1. orthorhombic SmCoGa<sub>2</sub> [No. 65]: r2SCAN meta-GGA rigidity modulus 49.6 GPa, E-modulus 127 GPa, transverse contraction ratio 0.28, crystal density 7.80 g cm⁻³, incompressibility K 93.3 GPa, universal elastic anisotropy (A<sub>U</sub>) 0.22
2. tetragonal AgIn<sub>5</sub>Se<sub>8</sub> [No. 111], point defect V<sub>Se</sub>, 4n site at (0.28, 0.28, 0.88), growth conditions most favorable to the defect: r²SCAN+rVV10 with HSE06 band edges ΔE<sub>f</sub>(q = +2) with the Fermi energy at the VBM 1.08 eV, ΔE<sub>f</sub>(q = +1) with the Fermi energy at the VBM 1.00 eV, ΔE<sub>f</sub>(q = 0) with the Fermi energy at the VBM 1.16 eV, ΔE<sub>f</sub>(q = -1) with the Fermi energy at the VBM 2.35 eV, ΔE<sub>f</sub>(q = -2) with the Fermi energy at the VBM 3.94 eV
3. ScCo6Ge4Si2 [P6/mmm]: r2SCAN meta-GGA elastic stiffness constant C<sub>11</sub> 342 GPa, elastic stiffness constant C<sub>12</sub> 98.4 GPa, elastic stiffness constant C<sub>13</sub> 92.7 GPa, elastic stiffness constant C<sub>33</sub> 482 GPa, elastic stiffness constant C<sub>44</sub> 99.8 GPa
4. orthorhombic AgCuSe [No. 63]: r2SCAN meta-GGA principal EFG component V<sub>zz</sub> at the Se site -9.78 ×10²¹ V/m², η of the EFG at Se 0.15
5. a-Sn–Ga–In–O (17.9 at.% Sn, 14.6 at.% Ga, 4 at.% In and 63.6 at.% O): r²SCAN+rVV10 (remark: a learned potential made the glass) volumetric mass density 6.18 g cm⁻³
6. orthorhombic Sr<sub>3</sub>Se<sub>2</sub>S [No. 71]: r²SCAN+rVV10 rigidity modulus 32.5 GPa, E-modulus 79.8 GPa, transverse contraction ratio 0.23, crystal density 4.27 g cm⁻³, incompressibility K 49.0 GPa, universal elastic anisotropy (A<sub>U</sub>) 0.64
7. cubic YScNi<sub>4</sub> [No. 216]: r2SCAN meta-GGA principal EFG component V<sub>zz</sub> at the Y site 0.00 ×10²¹ V/m², principal EFG component V<sub>zz</sub> at the Sc site 0.00 ×10²¹ V/m², principal EFG component V<sub>zz</sub> at the Ni site -3.78 ×10²¹ V/m², η of the EFG at Ni 0.00, abs(C<sub>Q</sub>) for Ni 14.8 MHz, highest Ni NQR frequency 7.41 MHz
8. orthorhombic Sr<sub>2</sub>CaSn<sub>5</sub> [No. 63], (001) slab, terminated by half a layer of Sn, with 2 Sr beneath and, on the other side, terminated by half a layer of Sn, with CaSn<sub>3</sub> beneath: r2SCAN meta-GGA mean surface excess energy per unit area 0.63 J/m2, tensile surface stress averaged over both faces and all in-plane directions 0.6 N/m
9. monoclinic Pt<sub>2</sub>Bi<sub>3</sub>Sb [No. 4]: r²SCAN+rVV10 density of states at the Fermi level with spin-orbit coupling 0.17 per eV per atom
10. pyrochlore Ca<sub>2</sub>Ta<sub>2</sub>O<sub>7</sub>, at p = 5 GPa: r²SCANh calculated minimum direct energy gap 3.581 eV
11. Zn0.375Cd0.625Se/Zn0.5625Cd0.4375S0.8125Te0.1875 on InP(001): HSE06+SOC electron barrier from Zn<sub>0.375</sub>Cd<sub>0.625</sub>Se into Zn<sub>0.5625</sub>Cd<sub>0.4375</sub>S<sub>0.8125</sub>Te<sub>0.1875</sub> 0.293 eV, hole barrier from Zn<sub>0.375</sub>Cd<sub>0.625</sub>Se into Zn<sub>0.5625</sub>Cd<sub>0.4375</sub>S<sub>0.8125</sub>Te<sub>0.1875</sub> -0.00917 eV, calculated band gap E<sub>g</sub> of Zn<sub>0.375</sub>Cd<sub>0.625</sub>Se 1.62 eV, calculated band gap E<sub>g</sub> of Zn<sub>0.5625</sub>Cd<sub>0.4375</sub>S<sub>0.8125</sub>Te<sub>0.1875</sub> 1.90 eV
12. PrAlO3 [R-3c]: r2SCAN meta-GGA hole effective mass m<sub>h</sub>* in the (001) plane 2.0 m₀, c-axis hole effective mass 1.9 m₀
13. GdNiO3 [Pnma], (100) surface, ending in 2 O over Gd: r2SCAN meta-GGA O surface-atom displacement along the outward normal, referenced to the slab center -0.19 Å
14. orthorhombic FrRuS<sub>2</sub> [No. 71]: r²SCAN+rVV10 average electron effective mass 2.70 m₀
15. LaBiO2 [Cccm]: r²SCAN+rVV10 crystal density 7.53 g cm⁻³, energy relative to competing phases 65 meV per atom, cohesion energy 5.69 eV atom⁻¹, DOS at the Fermi level 0.13 per eV per atom
16. ScAl<sub>3</sub>N<sub>4</sub> (010) [Cm] [wurtzite (11-20)]/NiSi<sub>3</sub>P<sub>4</sub> (101) [I-42m] heterostructure: r²SCAN+rVV10 with HSE06 band edges hole barrier from ScAl<sub>3</sub>N<sub>4</sub> into NiSi<sub>3</sub>P<sub>4</sub> -2.46 eV, electron barrier from NiSi<sub>3</sub>P<sub>4</sub> into ScAl<sub>3</sub>N<sub>4</sub> 1.66 eV